{"formula": "ordered SnS1.25Se0.75", "sg": "R3m", "xc": "r²SCAN", "unit cell volume (hexagonal axes) [Å³]": 901.0, "number of atoms in the cell": 36}